Calculated properties

When HfZr5Ga3O3 [Cm] is calculated with PBEsol, the unit cell volume is 371.3 Å³, the number of formula units Z is 2 and the volume per atom is 15.47 Å³.

When IrPd2Pt3 [C2/m] is calculated with r²SCAN, the cell volume V is 358.3 Å³, the number of atoms in the cell is 24 and the volume per atom is 14.93 Å³.

When NiPW [No. 189] is calculated with BEEF-vdW, the unit-cell volume (Z = 3) is 112.1 Å³ and the volume per atom is 12.45 Å³.

When Na2PdF6 [P-3m1] is calculated with PBEsol, the unit cell volume is 112.6 Å³ and the number of atoms in the cell is 9.

When AlBr3 (aluminium tribromide) [No. 14] is calculated with PET-MAD (a learned potential that was trained on r2SCAN), at its own relaxed structure and not DFT's, the unit cell volume (Z = 4) is 566.1 Å³.

We ran HSE06 on Hf2Cu2GeSiAs2 [P-4m2] and found that its conventional cell volume is 129.5 Å³ and its number of formula units Z is 1.

When CdCu2GeO4 [No. 164] is calculated with PBE+D3(BJ), the conventional cell volume (8 atoms) is 93.19 Å³.

When CdPb5Se6 [No. 12] is calculated with GFN1-xTB (tight binding), the unit cell volume (Z = 2) is 627.1 Å³ and the volume per atom is 26.13 Å³.

We ran PBE on rhombohedral bismuth iron oxide [No. 161] (remark: not the ground state) and found that its cell volume V (hexagonal axes, 30 atoms) is 372.8 Å³.

We ran PET-OMAD-S (machine-learned potential) on CuAu-I-type GaAs0.5Sb0.5 and found that its unit-cell volume (4 atoms) is 102.1 Å³.

When ordered InTe0.5Se0.5 [No. 156] is calculated with LDA, the volume of the unit cell (8 atoms) is 248.9 Å³.

When InB2 [P6/mmm] is calculated with r²SCAN, the conventional cell volume (3 atoms) is 35.45 Å³ and the volume per atom is 11.82 Å³.

When CeF6La [No. 38] is calculated with r2SCAN+U, the volume of the unit cell (16 atoms) is 217.3 Å³.

We ran MACE-MPA-0 (machine-learned potential) on InSb3Sn2 [No. 8] and found that its volume of the conventional unit cell (24 atoms) is 893.8 Å³ and its volume per atom is 37.24 Å³.

We ran r²SCAN on O9Sc2Sr3Ti [No. 164] and found that its unit cell volume (15 atoms) is 198.5 Å³ and its volume per atom is 13.24 Å³.

We ran HSE06 on TiMo3Si2C6 [P3m1] and found that its unit cell volume is 141.8 Å³, its number of atoms in the cell is 12 and its volume per atom is 11.82 Å³.

When GeO6SiSn [No. 1] is calculated with MACE-MPA-0 (machine-learned potential), the volume of the conventional unit cell is 137.4 Å³ and the number of atoms in the cell is 9.

We ran r2SCAN+U+rVV10 on CoO [P63/mmc] and found that its volume of the conventional unit cell (4 atoms) is 38.48 Å³.

We ran MACE-MPA-0 (machine-learned potential) on AsPS4Y8 [No. 38] and found that its cell volume is 655.9 Å³ and its number of atoms in the cell is 28.

When ordered Hf0.5Ti0.5O2 [No. 119] is calculated with PBE+U, the cell volume V (12 atoms) is 157.2 Å³.

We ran r²SCAN on SiC [P-4m2] and found that its volume of the unit cell (Z = 4) is 84.48 Å³.

When OS2Sr3 [No. 164] is calculated with HSE06, the unit cell volume (6 atoms) is 142.0 Å³.

We ran HSE06 on Ge2Pt3 [No. 164] and found that its unit cell volume (5 atoms) is 84.51 Å³.

When Na8Mg2In4SnGeTeSe4S11 [P1] is calculated with r²SCAN, the cell volume is 846.1 Å³ and the number of formula units Z is 1.